| compound | space group | functional | result |
|---|---|---|---|
| NiAs-type PtBi | - | PBE | unit cell volume (Z = 2) 94.88 Å³ |
| orthorhombic Sr-La-Pd compound SrLaPd | #63 | r²SCAN+rVV10 | unit cell volume 414.2 Å³; number of atoms in the cell 12 |
| rhombohedral sodium cobalt scandium oxide Na3CoSc3O8 | #166 | r²SCAN+U | cell volume (hexagonal axes, 45 atoms) 533.7 Å³ |
| AgGa(SeO3)2 | Pnma | r2SCAN | cell volume 526.4 Å³; number of formula units Z 4 |
| Cd4Ti5N4 | P-3m1 | r2SCAN | conventional cell volume (Z = 1) 174.8 Å³ |
| cubic Mg4SnSiO8 | #216 | r2SCAN | volume of the conventional unit cell 578.7 Å³; number of formula units Z 4; volume per atom 10.33 Å³ |
| Cs2TlGaSe6 | Cm | PBEsol | cell volume (20 atoms) 644.7 Å³ |
| cubic rubidium lead rhodium fluoride RbPbRhF6 | #216 | HSE06 | conventional cell volume (36 atoms) 549.1 Å³ |
| tetragonal manganese aluminum telluride MnAl2Te4 | #82 | r²SCAN+rVV10 | unit cell volume 440.3 Å³; number of formula units Z 2 |
| MnP-type FeP | Pnma | PBEsol | unit cell volume 87.71 Å³; number of formula units Z 4 |
| Al3Ga3NP3As2 | Pm | PBEsol | unit-cell volume (Z = 1) 230.3 Å³; volume per atom 19.19 Å³ |
| half-Heusler TiNiSn | - | r2SCAN | cell volume (Z = 4) 206.2 Å³; volume per atom 17.18 Å³ |
| cubic perovskite SrSnO3 | - | LDA | cell volume (Z = 1) 65.74 Å³ |
| W5Nb4 | C2/m | r²SCAN+D3(BJ)-ATM | volume of the unit cell 298.5 Å³; number of atoms in the cell 18 |
| Y3SnC | Pm-3m | TM | conventional cell volume (Z = 1) 114.5 Å³ |
| Au2HgSnS3Te | Cm | r2SCAN | volume of the conventional unit cell (Z = 2) 432.9 Å³; volume per atom 27.06 Å³ |
| rhombohedral SiH | #166 | LDA | cell volume (hexagonal axes, Z = 6) 174.5 Å³; volume per atom 14.55 Å³ |
| KTi4Mo2N7 | P-3m1 | r2SCAN | volume of the conventional unit cell (Z = 1) 145.0 Å³ |
| Hg6SeS2Te3 | P31m | PET-OMAD-S+D3(BJ) (machine-learned potential) | volume of the unit cell (12 atoms) 352.3 Å³ |
| Sn3Si | P63mc | PET-OMat-S (machine-learned potential) | cell volume 258.5 Å³; number of atoms in the cell 8; volume per atom 32.31 Å³ |
| monoclinic C6H7NO3 | #11 | MACE-MPA-0+D3(BJ) (machine-learned potential) | cell volume (34 atoms) 340.5 Å³ |
| tetragonal KH4F5 | #88 | PBE | cell volume 550.8 Å³; number of formula units Z 4; volume per atom 13.77 Å³ |
| monoclinic platinum silver oxide PtAgO2 | #12 | PBEsol | volume of the conventional unit cell (16 atoms) 207.2 Å³; volume per atom 12.95 Å³ |
| LaAuGa2Al4 | P4/mmm | HSE06 | volume of the conventional unit cell 155.7 Å³; number of formula units Z 1 |